Computed values

DFT (PBE) predicts that Au4 Cu2 Pd3 Sb3 (space group P3m1) has a unit cell volume of 252.6 Å³ and a number of formula units Z of 1. DFT (PBEsol) gives Ga1 Mo1 Nb4 (space group P4/mcc) a conventional cell volume of 207.9 Å³ and a number of atoms in the cell of 12. DFT (r2SCAN) gives Co1 Fe1 Ga2 (space group C2/m) (remark: doubtful) a unit-cell volume of 97.03 Å³, a number of formula units Z of 2 and a volume per atom of 12.13 Å³. DFT (PBEsol) gives Na2AgCuTe2 (space group P-6m2) a unit cell volume (6 atoms) of 148.1 Å³ and a volume per atom of 24.69 Å³. hybrid DFT (HSE06) gives Ce2 O1 S3 (space group Pn-3m) a unit cell volume (12 atoms) of 247.3 Å³ and a volume per atom of 20.60 Å³. MS2 gives D022 TiAl3 (space group I4/mmm) a volume of the conventional unit cell of 125.4 Å³, a number of formula units Z of 2 and a volume per atom of 15.67 Å³. DFT (r2SCAN) predicts that Ti2NbV (space group F-43m) has a volume of the unit cell of 273.1 Å³, a number of formula units Z of 4 and a volume per atom of 17.07 Å³. DFT (r2SCAN) gives As1 Na1 Te2 (space group R-3m) a unit cell volume (hexagonal axes, 12 atoms) of 343.8 Å³ and a volume per atom of 28.65 Å³. DFT (r2SCAN) gives rhombohedral KNbO3 a conventional cell volume (hexagonal axes) of 195.2 Å³ and a number of atoms in the cell of 15. DFT (r2SCAN) predicts that Li2GeF6 (space group P42/mnm) has a cell volume (Z = 2) of 182.0 Å³. DFT (PBEsol) predicts that Co1 Ge1 Ir1 V1 (space group P4mm) has a unit cell volume (Z = 1) of 51.61 Å³. DFT (r2SCAN) predicts that AgCuPdO2 (space group P-1) has a unit cell volume (Z = 8) of 514.8 Å³. DFT (r2SCAN) predicts that Au1 Ba6 Rh2 (space group C2/m) has a volume of the conventional unit cell of 799.7 Å³, a number of atoms in the cell of 18 and a volume per atom of 44.43 Å³. MACE-MPA-0 (machine-learned potential) gives Ba1 O3 Ta1 (space group Pm-3m) a cell volume of 70.66 Å³ and a number of formula units Z of 1. r2SCAN+D4 gives F2 O1 Se2 Sr2 Zn2 (space group I4/mmm) a volume of the unit cell (18 atoms) of 310.3 Å³ and a volume per atom of 17.24 Å³. rev-vdW-DF2 gives S7 Sn3 Te1 Zr1 (space group Pm) a volume of the conventional unit cell of 292.1 Å³, a number of atoms in the cell of 12 and a volume per atom of 24.34 Å³. r2SCAN+U gives CuNiO(SO4) (space group P-1) a volume of the conventional unit cell of 187.5 Å³ and a number of formula units Z of 2. RPBE predicts that Co1 Fe1 Ni1 Pd1 (space group Pmmm) has a unit-cell volume (Z = 1) of 50.95 Å³. DFT-LDA gives Al2 Ta1 W1 (space group Cmmm) a unit cell volume (Z = 2) of 122.8 Å³. DFT-LDA predicts that Ga3 P1 Sb2 (space group C222) has a volume of the unit cell of 596.2 Å³, a number of formula units Z of 4 and a volume per atom of 24.84 Å³. WC gives Ag8 Pt1 (space group I4/mmm) a unit cell volume of 299.3 Å³ and a number of formula units Z of 2. DFT (PBEsol) gives R8 Ge a unit cell volume (hexagonal axes, 24 atoms) of 493.7 Å³. DFT (r2SCAN) predicts that Hg3 O12 Ta4 (space group R3) has a volume of the conventional unit cell (hexagonal axes, Z = 3) of 897.8 Å³ and a volume per atom of 15.75 Å³. SevenNet-l3i5 (machine-learned potential) gives Ga1 In1 O2 (space group Cmmm) a cell volume V of 321.8 Å³ and a number of atoms in the cell of 16.